crystal  space group  method  result
Bi1 Ga4 Sb3  P-4m2, No. 115  DFT (PBE)  unit cell volume 246.5 Å³; number of atoms in the cell 8
Ba1 O6 Sr1 Ti2  Amm2, No. 38  vdW-DF-cx  unit cell volume 247.6 Å³; number of atoms in the cell 20
Ge2 Ru3 W1  P4/mmm, No. 123  DFT (PBEsol)  unit cell volume (6 atoms) 82.47 Å³
Hf1 Mo1 N3 Zr1  P3m1, No. 156  DFT (PBEsol)  cell volume V 65.85 Å³; number of atoms in the cell 6
Ba3WN4  Pbca  r2SCAN meta-GGA  cell volume 1388 Å³; number of atoms in the cell 64
Au3 La2 Ni3 Pd1  Cm, No. 8  MACE-MPA-0 (machine-learned potential)  conventional cell volume (18 atoms) 332.3 Å³
Ga1 Mn1 O5 Sr2  Ima2, No. 46  PBE+U  unit cell volume (Z = 4) 501.8 Å³; volume per atom 13.94 Å³
Al2 N3 Sc1  Imm2, No. 44  r2SCAN meta-GGA  cell volume V 139.9 Å³; number of formula units Z 2
In1 Na1 S1 Se1  R3m, No. 160  r2SCAN meta-GGA  unit cell volume (hexagonal axes) 270.1 Å³; number of atoms in the cell 12; volume per atom 22.51 Å³
Cr1 S3 Tm1  P6_322, No. 182  r2SCAN meta-GGA  unit cell volume 208.1 Å³; number of atoms in the cell 10
Rh1 Sb1 Y1  F-43m, No. 216  PET-OMat-S (machine-learned potential)  unit-cell volume (12 atoms) 280.2 Å³
In1 O5 Ti1 Y1  Pnma, No. 62  HSE06 hybrid DFT  unit-cell volume (Z = 4) 410.9 Å³; volume per atom 12.84 Å³
monoclinic HfO2  P21/c  PET-OMAD-S+D3(BJ) (machine-learned potential)  unit cell volume (Z = 4) 132.9 Å³; volume per atom 11.08 Å³
TlNbO3 (thallium niobate)  Fd-3m, No. 227  HSE06 hybrid DFT  volume of the unit cell 1206 Å³; number of atoms in the cell 80
Hf1 N3 Zr2  P-3m1, No. 164  r2SCAN meta-GGA  unit cell volume 142.6 Å³; number of atoms in the cell 12; volume per atom 11.88 Å³
Co2 Mn1 Ni1 Ru4  Amm2, No. 38  PET-OMat-S (machine-learned potential)  unit cell volume (16 atoms) 195.1 Å³; volume per atom 12.19 Å³